First-principles data

According to r2SCAN, tetragonal La2O5Tc (space group I4/m, #87) has a DOS effective mass md* of the conduction band of 11 mₑ, a conduction-band effective DOS at room temperature of 9.3e+20 cm⁻³, a CB1–CB2 separation of 0.40 eV, an effective mass of holes of 4.3 mₑ, a m*_DOS,h of 15 mₑ and a Nv at room temperature of 1.5e+21 cm⁻³.
According to r2SCAN, orthorhombic F2Na5PS4 (space group Amm2, #38) has a DOS effective mass md* of the conduction band of 2.0 mₑ, a conduction-band effective DOS at room temperature of 7.1e+19 cm⁻³, a CB1–CB2 separation of 1.14 eV, an effective mass of holes of 2.0 mₑ, a m*_DOS,h of 3.2 mₑ and a Nv at room temperature of 1.4e+20 cm⁻³.
At the r2SCAN+U level, monoclinic CaCo3O13P3 (space group P21/m, #11) shows a DOS effective mass md* of the conduction band of 11 mₑ, a conduction-band effective DOS at room temperature of 8.6e+20 cm⁻³, a CB1–CB2 separation within the CBM spin channel of 0.06 eV, an effective mass of holes of 2.5 mₑ, a m*_DOS,h of 7.7 mₑ and a Nv at room temperature of 5.4e+20 cm⁻³.
According to r2SCAN+rVV10, monoclinic Br4Cl2NpRb2 (space group C2/m, #12) has a DOS effective mass md* of the conduction band of 7.8 mₑ, a conduction-band effective DOS at room temperature of 5.5e+20 cm⁻³, a CB1–CB2 separation within the CBM spin channel of 0.00 eV, an exchange splitting between the conduction band minima of the two spin channels of 0.60 eV, an effective mass of holes of 4.7 mₑ and a m*_DOS,h of 3.9 mₑ.
According to r2SCAN+rVV10, Cs2RbAlCl6 (space group Fm-3m) has a DOS effective mass md* of the conduction band of 0.41 mₑ, a conduction-band effective DOS at room temperature of 6.6e+18 cm⁻³, a CB1–CB2 separation of 0.89 eV, an effective mass of holes of 3.7 mₑ, a m*_DOS,h of 12 mₑ and a Nv at room temperature of 1e+21 cm⁻³.
According to r2SCAN, BiRuO4 (space group P21/c) has a DOS effective mass md* of the conduction band of 2.5 mₑ, a conduction-band effective DOS at room temperature of 9.9e+19 cm⁻³, a CB1–CB2 separation within the CBM spin channel of 0.00 eV, an effective mass of holes of 2.4 mₑ, a m*_DOS,h of 5.2 mₑ and a Nv at room temperature of 3e+20 cm⁻³.
At the r2SCAN+rVV10 level, triclinic C10H10AgN3O5 (space group P-1, #2) shows a DOS effective mass md* of the conduction band of 2.3 mₑ, a conduction-band effective DOS at room temperature of 8.5e+19 cm⁻³, a CB1–CB2 separation of 0.21 eV, an effective mass of holes of 7.9 mₑ, a m*_DOS,h of 8.3 mₑ and a Nv at room temperature of 6.1e+20 cm⁻³.
According to r2SCAN+rVV10, NaMgTeI (space group P3m1) has a DOS effective mass md* of the conduction band of 0.22 mₑ, a conduction-band effective DOS at room temperature of 2.6e+18 cm⁻³, a CB1–CB2 separation of 1.45 eV, an effective mass of holes of 1.1 mₑ, a m*_DOS,h of 2.6 mₑ and a Nv at room temperature of 1e+20 cm⁻³.
At the r2SCAN level, rhombohedral H2SeZr (space group R3m, #160) shows a DOS effective mass md* of the conduction band of 2.8 mₑ, a conduction-band effective DOS at room temperature of 1.2e+20 cm⁻³, a CB1–CB2 separation of 0.00 eV, an effective mass of holes of 0.60 mₑ, a m*_DOS,h of 1.3 mₑ and a Nv at room temperature of 3.8e+19 cm⁻³.
According to r2SCAN+rVV10, monoclinic Br8Cs3CuTl3 (space group C2/m, #12) has a DOS effective mass md* of the conduction band of 8.3 mₑ, a conduction-band effective DOS at room temperature of 6e+20 cm⁻³, a CB1–CB2 separation within the CBM spin channel of 2.77 eV, an effective mass of holes of 1.6 mₑ, a m*_DOS,h of 1.7 mₑ and a Nv at room temperature of 5.8e+19 cm⁻³.
According to r2SCAN, triclinic BiCaO5P (space group P-1, #2) has a DOS effective mass md* of the conduction band of 2.7 mₑ, a conduction-band effective DOS at room temperature of 1.1e+20 cm⁻³, a CB1–CB2 separation of 0.85 eV, an effective mass of holes of 1.9 mₑ, a m*_DOS,h of 2.2 mₑ and a Nv at room temperature of 8.2e+19 cm⁻³.
According to r2SCAN, rhombohedral Bi2O6SrTi (space group R3, #146) has a DOS effective mass md* of the conduction band of 6.3 mₑ, a conduction-band effective DOS at room temperature of 3.9e+20 cm⁻³, a CB1–CB2 separation of 0.09 eV, an effective mass of holes of 4.6 mₑ, a m*_DOS,h of 13 mₑ and a Nv at room temperature of 1.1e+21 cm⁻³.
At the r2SCAN level, Na3PdSc3O8 (space group R-3m) shows a DOS effective mass md* of the conduction band of 2.2 mₑ, a conduction-band effective DOS at room temperature of 8.4e+19 cm⁻³, a CB1–CB2 separation of 0.72 eV, an effective mass of holes of 2.3 mₑ, a m*_DOS,h of 6.8 mₑ and a Nv at room temperature of 4.4e+20 cm⁻³.
According to r2SCAN, monoclinic Al2CaO6Te (space group C2/c, #15) has a DOS effective mass md* of the conduction band of 4.9 mₑ, a conduction-band effective DOS at room temperature of 2.7e+20 cm⁻³, a CB1–CB2 separation of 0.36 eV, an effective mass of holes of 3.3 mₑ, a m*_DOS,h of 5.0 mₑ and a Nv at room temperature of 2.8e+20 cm⁻³.
At the r2SCAN level, BaCmF5 (space group C2/c) shows a DOS effective mass md* of the conduction band of 43 mₑ, a conduction-band effective DOS at room temperature of 7e+21 cm⁻³, a CB1–CB2 separation within the CBM spin channel of 0.00 eV, a m*_DOS,h of 30 mₑ, a Nv at room temperature of 4.1e+21 cm⁻³ and a splitting between the top valence band and the next same-spin band of 0.00 eV.
According to r2SCAN+rVV10, monoclinic C4H12N6 (space group P21/c, #14) has a DOS effective mass md* of the conduction band of 1.9 mₑ, a conduction-band effective DOS at room temperature of 6.5e+19 cm⁻³, a CB1–CB2 separation of 0.00 eV, an effective mass of holes of 3.2 mₑ, a m*_DOS,h of 6.5 mₑ and a Nv at room temperature of 4.1e+20 cm⁻³.
At the r2SCAN level, triclinic K4NpO5 (space group P-1, #2) shows a DOS effective mass md* of the conduction band of 26 mₑ, a conduction-band effective DOS at room temperature of 3.3e+21 cm⁻³, a CB1–CB2 separation within the CBM spin channel of 0.02 eV, a m*_DOS,h of 32 mₑ, a Nv at room temperature of 4.6e+21 cm⁻³ and a splitting between the top valence band and the next same-spin band of 0.73 eV.
At the r2SCAN+rVV10 level, C17H10FN3O2 (space group P-1) shows a DOS effective mass md* of the conduction band of 8.0 mₑ, a conduction-band effective DOS at room temperature of 5.6e+20 cm⁻³, a CB1–CB2 separation of 0.05 eV, a m*_DOS,h of 14 mₑ, a Nv at room temperature of 1.4e+21 cm⁻³ and a splitting of the top two valence bands of 0.03 eV.
At the r2SCAN+rVV10 level, monoclinic Cl6In2LiTm (space group P21/c, #14) shows a DOS effective mass md* of the conduction band of 1.1 mₑ, a conduction-band effective DOS at room temperature of 3e+19 cm⁻³, a CB1–CB2 separation of 0.00 eV, an effective mass of holes of 1.8 mₑ, a m*_DOS,h of 3.3 mₑ and a Nv at room temperature of 1.5e+20 cm⁻³.
At the r2SCAN level, tetragonal lanthanum orthotantalate (space group I41/a, #88) shows a DOS effective mass md* of the conduction band of 9.8 mₑ, a conduction-band effective DOS at room temperature of 7.6e+20 cm⁻³, a CB1–CB2 separation of 0.00 eV, an effective mass of holes of 3.4 mₑ, a m*_DOS,h of 11 mₑ and a Nv at room temperature of 9.8e+20 cm⁻³.
According to r2SCAN, trigonal As2O6Sr (space group P-31m, #162) has a DOS effective mass md* of the conduction band of 0.48 mₑ, a conduction-band effective DOS at room temperature of 8.3e+18 cm⁻³, a CB1–CB2 separation of 1.68 eV, an effective mass of holes of 6.5 mₑ, a m*_DOS,h of 17 mₑ and a Nv at room temperature of 1.8e+21 cm⁻³.
According to r2SCAN+rVV10, rhombohedral AsBa6P3 (space group R3, #146) has a DOS effective mass md* of the conduction band of 0.30 mₑ, a conduction-band effective DOS at room temperature of 4.1e+18 cm⁻³, a CB1–CB2 separation of 1.01 eV, an effective mass of holes of 2.1 mₑ, a m*_DOS,h of 6.8 mₑ and a Nv at room temperature of 4.5e+20 cm⁻³.
According to r2SCAN, monoclinic AgO8PtS2 (space group C2/m, #12) has a DOS effective mass md* of the conduction band of 3.8 mₑ, a conduction-band effective DOS at room temperature of 1.9e+20 cm⁻³, a CB1–CB2 separation within the CBM spin channel of 0.31 eV, an effective mass of holes of 2.4 mₑ, a m*_DOS,h of 3.4 mₑ and a Nv at room temperature of 1.6e+20 cm⁻³.
At the r2SCAN level, monoclinic AlBBaO4 (space group Cm, #8) shows a DOS effective mass md* of the conduction band of 0.52 mₑ, a conduction-band effective DOS at room temperature of 9.3e+18 cm⁻³, a CB1–CB2 separation of 2.68 eV, an effective mass of holes of 2.1 mₑ, a m*_DOS,h of 5.2 mₑ and a Nv at room temperature of 3e+20 cm⁻³.
According to r2SCAN, queitite (O15Pb4SSi3Zn2) has a DOS effective mass md* of the conduction band of 2.1 mₑ, a conduction-band effective DOS at room temperature of 7.6e+19 cm⁻³, a CB1–CB2 separation of 0.14 eV, an effective mass of holes of 2.2 mₑ, a m*_DOS,h of 2.1 mₑ and a Nv at room temperature of 7.8e+19 cm⁻³.
At the r2SCAN level, monoclinic GeHO5P (space group P21/c, #14) shows a DOS effective mass md* of the conduction band of 0.49 mₑ, a conduction-band effective DOS at room temperature of 8.7e+18 cm⁻³, a CB1–CB2 separation of 1.25 eV, an effective mass of holes of 2.3 mₑ, a m*_DOS,h of 4.7 mₑ and a Nv at room temperature of 2.6e+20 cm⁻³.
According to r2SCAN+U, rhombohedral Ca3Cr2O18Se6 (space group R-3c, #167) has a DOS effective mass md* of the conduction band of 7.2 mₑ, a conduction-band effective DOS at room temperature of 4.9e+20 cm⁻³, a CB1–CB2 separation within the CBM spin channel of 0.00 eV, an exchange splitting between the conduction band minima of the two spin channels of 0.51 eV, an effective mass of holes of 6.6 mₑ and a m*_DOS,h of 5.4 mₑ.
At the r2SCAN+rVV10 level, hexagonal RbSe2Y (space group P63/mmc, #194) shows a DOS effective mass md* of the conduction band of 1.4 mₑ, a conduction-band effective DOS at room temperature of 4e+19 cm⁻³, a CB1–CB2 separation of 0.20 eV, an effective mass of holes of 0.89 mₑ, a m*_DOS,h of 2.9 mₑ and a Nv at room temperature of 1.2e+20 cm⁻³.
According to r2SCAN+rVV10, chalcopyrite lithium gallium ditelluride (space group I-42d, #122) has a DOS effective mass md* of the conduction band of 1.0 mₑ, a conduction-band effective DOS at room temperature of 2.6e+19 cm⁻³, a CB1–CB2 separation of 0.00 eV, an effective mass of holes of 0.57 mₑ, a m*_DOS,h of 0.55 mₑ and a Nv at room temperature of 1e+19 cm⁻³.
According to r2SCAN, monoclinic Li4O4Pu (space group C2/m, #12) has a DOS effective mass md* of the conduction band of 12 mₑ, a conduction-band effective DOS at room temperature of 1e+21 cm⁻³, a CB1–CB2 separation within the CBM spin channel of 0.10 eV, an effective mass of holes of 21 mₑ, a m*_DOS,h of 17 mₑ and a Nv at room temperature of 1.7e+21 cm⁻³.
According to r2SCAN, MgBeB14 (space group Imma) has a DOS effective mass md* of the conduction band of 1.4 mₑ, a conduction-band effective DOS at room temperature of 4e+19 cm⁻³, a CB1–CB2 separation of 1.32 eV, an effective mass of holes of 0.84 mₑ, a m*_DOS,h of 2.1 mₑ and a Nv at room temperature of 7.6e+19 cm⁻³.
At the r2SCAN level, tetragonal zinc thioindate (space group I-42m, #121) shows a DOS effective mass md* of the conduction band of 0.22 mₑ, a conduction-band effective DOS at room temperature of 2.5e+18 cm⁻³, a CB1–CB2 separation of 1.65 eV, an effective mass of holes of 1.0 mₑ, a m*_DOS,h of 2.1 mₑ and a Nv at room temperature of 7.8e+19 cm⁻³.